First-principles data

Within r2SCAN, P2Ru3Sc3Si (P-62m, no. 189) is found to have a principal component of the electric field gradient at the scandium site of -1.91 ×10²¹ V/m², a Sc quadrupolar asymmetry parameter η_Q of 0.54, a magnitude of the Sc quadrupole coupling constant of 10.1 MHz, a maximum scandium nuclear quadrupole resonance (NQR) frequency of 2.11 MHz, a principal component of the electric field gradient at the ruthenium site of 3.26 ×10²¹ V/m² and a Ru quadrupolar asymmetry parameter η_Q of 0.19.
Within r2SCAN, bismuth indium molybdenum oxide (BiIn2MoO8) (Cmmm, no. 65) is found to have an optical absorption per unit volume of a small spherical particle in water between 400 and 700 nm of 6.0 μm²/μm³ and an optical absorption per unit volume of a small spherical particle in water between 700 and 1350 nm of 13 μm²/μm³.